Calculations on the (001) surface of BiZn2VO6 (P-1) (ending in O (out of VO2) over VO (out of VO2) and O, from the bulk band edges) with DFT (r2SCAN) yield a surface electron affinity (EA) of 4.84 eV. With PBEsol+D3(BJ), we obtain for Al₃B₂P₄As(0 1 0) (Cm) (film thickness 3.6 Å) a surface electron affinity (EA) of 3.97 eV. Calculations on Ba₄Mg(CN₂)₄F₂(0 0 1) (P2₁/c) (BaN₂-terminated, with C beneath, from the bulk band edges) with hybrid DFT (HSE06) yield a surface electron affinity (EA) of -0.02 eV. With hybrid DFT (HSE06), we obtain for YCr₂O₆(112̄0) (P3̄1m) (film thickness 9.8 Å) a surface electron affinity (EA) of 5.11 eV. Calculations on the (10-14) surface of AgRuO3 (R-3) (ending in Ag over RuO, from the bulk band edges) with DFT (r2SCAN) yield a surface electron affinity (EA) of 5.33 eV. Calculations on the (311) surface of Sr2MnZrO6 (Fm-3m) (ending in O (out of SrO3) over Mn, SrO3 and Zr, from the bulk band edges) with hybrid DFT (HSE06) yield a surface electron affinity (EA) of 3.45 eV. With rVV10, we obtain for the (111) surface of Ba2OsH6 (Fm-3m) (13.8 Å film) a surface electron affinity (EA) of 1.29 eV. Calculations on Tl₃NbSe₄(1 1 0) (I4̄3m) (terminated by a half-occupied layer of Tl, with Se beneath, from the bulk band edges) with hybrid DFT (HSE06) yield a surface electron affinity (EA) of 2.90 eV. Calculations on the (11-20) surface of AcScTeO6 (P312) (5.4 Å film) with r²SCAN+rVV10 yield a surface electron affinity (EA) of 4.06 eV. Calculations on Ba₂Cu₂Cd₂S₅(1 0 0) (C2/m) (Ba-terminated, with S beneath, from the bulk band edges) with DFT (r2SCAN) yield a surface electron affinity (EA) of 2.35 eV. Calculations on a freestanding sheet of USeO₅ (P2₁/m) (1-layer-thick film) with r²SCAN+D3(BJ) yield a surface electron affinity (EA) of 5.05 eV. With hybrid DFT (HSE06), we obtain for the (110) surface of AgInCr4Se8 (F-43m) (ending in half a plane of Se over Cr, from the bulk band edges) a surface electron affinity (EA) of 4.87 eV. Calculations on zinc oxide(101̄0) (P6₃mc) (terminated by a half-occupied layer of ZnO, with ZnO beneath, from the bulk band edges) with hybrid DFT (HSE06) yield a surface electron affinity (EA) of 4.28 eV. In the lab, ZnO (wurtzite, P63mc) shows a surface electron affinity of 4.35 eV. Calculations on Al₂GeSe(1 1 0) (I4̄2d) (film thickness 8.1 Å) with DFT (PBEsol) yield a surface electron affinity (EA) of 4.30 eV. With r²SCAN+U, we obtain for the (0001) surface of Ba3NiRu2O9 (P63/mmc) (ending in half a plane of Ni over BaO3, from the bulk band edges) a surface electron affinity (EA) of 3.30 eV. With DFT (r2SCAN), we obtain for Cu₂CdGeSe₂S₂(1 0 1) (C2) (CuS-terminated, with CdGeSe₂ beneath, from the bulk band edges) a surface electron affinity (EA) of 4.80 eV. Calculations on tungsten trioxide(0 1 0) (Pbcm) (O-terminated, with W beneath, from the bulk band edges) with DFT (r2SCAN) yield a surface electron affinity (EA) of 6.16 eV. In experiments on WO3 (P21/c), the surface electron affinity is 6.4 eV. Calculations on CsK₂At₃(101̄0) (P3̄m1) (film thickness 18.1 Å) with HISS yield a surface electron affinity (EA) of 2.00 eV. Calculations on a freestanding sheet of In₂Sb₄Te₉ (Cm) (2-layer slab) with HLE17 (remark: doubtful) yield a surface electron affinity (EA) of 5.80 eV. With hybrid DFT (HSE06), we obtain for Cu₂SiTe₃(0 2 1) (Cc) (terminated by a half-occupied layer of Te, with Cu, Te and Si beneath, from the bulk band edges) a surface electron affinity (EA) of 3.74 eV. Calculations on spinel nickel germanate(1 0 0) (terminated by a half-occupied layer of Ni₂O₄, with Ge beneath, from the bulk band edges) with hybrid DFT (HSE06) yield a surface electron affinity (EA) of 4.34 eV. With DFT (r2SCAN), we obtain for the (11-20) surface of La3AgGeS7 (P63) (ending in La over S, from the bulk band edges) a surface electron affinity (EA) of 2.16 eV. With hybrid DFT (HSE06), we obtain for MgZn₂Te₃(0 1 0) (Cc) (MgZnTe₂-terminated, with ZnTe beneath, from the bulk band edges) a surface electron affinity (EA) of 3.24 eV. Calculations on silver tetrachloroaurate(0 0 1) (C2/c) (terminated by a half-occupied layer of Ag, with Cl beneath, from the bulk band edges) with hybrid DFT (HSE06) yield a surface electron affinity (EA) of 5.82 eV.